Calculated properties

When TiO2(112) (I41/amd) covered by LaMg(100) (Pm-3m) is calculated with r2SCAN+rVV10 with HSE06 band edges (remark: this method failed a lab check: a barrier's change between two metals on one substrate), the n-type barrier height is 0.08 eV and the p-type barrier height is 3.51 eV. We ran r2SCAN+rVV10 with HSE06 band edges on AlGaN2(110) (Pmc21) [wurtzite (10-10)] covered by HgIn(10-14) (R-3m), lattice match 2 (remark: this method failed a lab check: a barrier's change between two metals on one substrate) and found that its n-type barrier height is 2.04 eV and its p-type barrier height is 2.35 eV. We ran r2SCAN with HSE06 band edges on a Sb/Si(110) stack and found that its n-type barrier height is 0.450 eV and its p-type barrier height is 0.669 eV. Experiment gives Sb on Si a Schottky barrier for electrons of 0.3 eV (100 to 200 K, n-type, polycrystalline contact, (111) and (100) faces, C-V) and a Schottky barrier for holes of 0.19 eV (single crystal, (100) face, p-type Si, Sb thickness in monolayer regime, synchrotron core-level spectroscopy). When a PdSb/CdSe(0001) stack is calculated with r2SCAN with HSE06 band edges (remark: this method failed its lab check), the n-type barrier height is 0.05 eV and the p-type barrier height is 1.36 eV. We ran r2SCAN with HSE06 band edges on Pt2Ga3 on AlN(10-10) (remark: this method failed its lab check) and found that its n-type barrier height is 2.94 eV and its p-type barrier height is 2.67 eV. When BaCu2S2(001) (Pnma) covered by Hf(10-11) (P63/mmc) is calculated with r2SCAN+rVV10 with HSE06 band edges (remark: this method failed a lab check: a barrier's change between two metals on one substrate), the n-type barrier height is 1.06 eV and the p-type barrier height is 0.97 eV. We ran r2SCAN+rVV10 with HSE06 band edges on Ir(001) on Sb2O3(100) (valentinite structure) and found that its n-type barrier height is 1.79 eV. We ran r2SCAN with HSE06 band edges on an Y/BeTe(001) stack (remark: this method failed a lab check: a barrier's change between two contacts on one III–V crystal; this method failed a lab check: a barrier's change between two nitrides or other such compounds on Si or Ge) and found that its n-type barrier height is 0.91 eV and its p-type barrier height is 1.50 eV. We ran r2SCAN+rVV10 with HSE06 band edges on MgCN2(01-12) (R-3m) covered by MnIr(101) (P4/mmm) (remark: this method failed a lab check: a barrier's change between two metals on one substrate) and found that its n-type barrier height is 2.51 eV and its p-type barrier height is 2.52 eV. When CoSi2 on InGaAs2(110) is calculated with r2SCAN with HSE06 band edges (remark: this method failed a lab check: a barrier's change between two contacts on one III–V crystal; this method failed a lab check: a barrier's change between two nitrides or other such compounds on Si or Ge), the n-type barrier height is -0.08 eV and the p-type barrier height is 0.60 eV. We ran r2SCAN+rVV10 with HSE06 band edges on Pa-3 CuS2(100) on P4/mbm RbAlF4(001) (remark: this method failed a lab check: a barrier's change between two metals on one substrate) and found that its n-type barrier height is 7.41 eV and its p-type barrier height is 2.25 eV. We ran r2SCAN with HSE06 band edges on Ni3Si on GaAs(001) (remark: this method failed its lab check) and found that its n-type barrier height is 0.82 eV and its p-type barrier height is 0.41 eV. When I4/mcm CoSn2(110) on Cmce P(010) is calculated with r2SCAN+rVV10 with HSE06 band edges (remark: this method failed a lab check: a barrier's change between two metals on one substrate), the n-type barrier height is 0.23 eV and the p-type barrier height is 0.16 eV. We ran r2SCAN with HSE06 band edges on an YIr2/4H-SiC(000-1) stack (remark: this method failed its lab check) and found that its n-type barrier height is 1.25 eV and its p-type barrier height is 1.89 eV. We ran r2SCAN+rVV10 with HSE06 band edges on AsS2(100) (P21) covered by Ni3Sn4(100) (C2/m) (remark: this method failed a lab check: a barrier's change between two metals on one substrate) and found that its n-type barrier height is 0.82 eV and its p-type barrier height is 1.23 eV. We ran r2SCAN with HSE06 band edges on Rh on ZnO(000-1) (remark: this method failed its lab check) and found that its n-type barrier height is 0.23 eV and its p-type barrier height is 2.27 eV. When Rh(001) on ZnWO4(010) (wolframite structure) is calculated with r2SCAN+rVV10 with HSE06 band edges, the n-type barrier height is 0.889 eV. When CdSe(10-10) (P63mc) covered by YbPd(111) (Pm-3m) is calculated with r2SCAN+rVV10 with HSE06 band edges (remark: this method failed a lab check: a barrier's change between two metals on one substrate), the n-type barrier height is -0.0199 eV and the p-type barrier height is 1.48 eV. When La in place of Ni at the interface of NiSi2(001) on Si(001) (1.69×10¹⁴ per cm²) is calculated with HSE06 (remark: another sort of site lies lower; the Fermi level reaches a band edge; a lone dopant may differ; an idealized interface; the same calculation in r2SCAN failed its lab check), the electron Schottky barrier height is -0.03 eV and the p-type SBH is 1.18 eV. We ran r2SCAN+rVV10 with HSE06 band edges on Im-3m Ta(110) on P212121 BaSiO3(001) (remark: this method failed a lab check: a barrier's change between two metals on one substrate) and found that its n-type barrier height is 1.31 eV and its p-type barrier height is 5.15 eV. We ran r2SCAN+rVV10 with HSE06 band edges on Au(111)/Ca-ended CaTiO3(010) and found that its n-type barrier height is 2.01 eV. When TiN(001)/InP(001) heterojunction with S replacing P at the interface (1.43×10¹⁴ atoms/cm²) is calculated with r2SCAN (remark: the Fermi level reaches a band edge; an idealized interface; this method failed its lab check on Si and Ge), the electron Schottky barrier height is 0.23 eV and the p-type SBH is 0.80 eV. When NbIr3 on Ge(001) is calculated with r2SCAN with HSE06 band edges (remark: this method failed its lab check), the n-type barrier height is 0.51 eV and the p-type barrier height is 0.14 eV. We ran r2SCAN with HSE06 band edges on a Rh2Si/4H-SiC(0001) stack (remark: this method failed its lab check) and found that its n-type barrier height is 1.24 eV and its p-type barrier height is 1.89 eV. We ran r2SCAN+rVV10 with HSE06 band edges on BeTe(110) (F-43m) covered by Al(110) (Fm-3m) (remark: this method failed a lab check: a barrier's change between two metals on one substrate) and found that its n-type barrier height is 1.45 eV and its p-type barrier height is 0.930 eV. When GaSe(0001) (P-6m2) covered by Hf(10-11) (P63/mmc), lattice match 2 is calculated with r2SCAN+rVV10 with HSE06 band edges (remark: this method failed a lab check: a barrier's change between two metals on one substrate), the n-type barrier height is 0.992 eV and the p-type barrier height is 0.788 eV. When a Sn/InAlP2(110) stack is calculated with r2SCAN with HSE06 band edges (remark: this method failed a lab check: a barrier's change between two contacts on one III–V crystal; this method failed a lab check: a barrier's change between two nitrides or other such compounds on Si or Ge), the n-type barrier height is 1.10 eV and the p-type barrier height is 1.13 eV. We ran r2SCAN+rVV10 with HSE06 band edges on Im-3m Cr(100) on Fm-3m NaF(100) (remark: this method failed a lab check: a barrier's change between two metals on one substrate) and found that its n-type barrier height is 2.30 eV and its p-type barrier height is 6.54 eV. We ran r2SCAN with HSE06 band edges on Os on AlAs(001) (remark: this method failed a lab check: a barrier's change between two contacts on one III–V crystal; this method failed a lab check: a barrier's change between two nitrides or other such compounds on Si or Ge) and found that its n-type barrier height is 1.11 eV and its p-type barrier height is 0.88 eV. We ran r2SCAN+rVV10 with HSE06 band edges on InAs(110) (F-43m) covered by Al(111) (Fm-3m) (remark: this method failed a lab check: a barrier's change between two metals on one substrate) and found that its n-type barrier height is -0.427 eV and its p-type barrier height is 0.718 eV. Measurements on Al on InAs find a Schottky barrier for holes of 0.38 eV ((110) face, 80 K, p-type, atomically clean or etched surface). When an Er/GaN(000-1) stack is calculated with r2SCAN with HSE06 band edges (remark: this method failed its lab check; 4f levels left out), the n-type barrier height is 0.64 eV and the p-type barrier height is 2.51 eV. We ran r2SCAN with HSE06 band edges on ScGa2 on AlAs(001) (remark: this method failed its lab check) and found that its n-type barrier height is 0.58 eV and its p-type barrier height is 1.41 eV.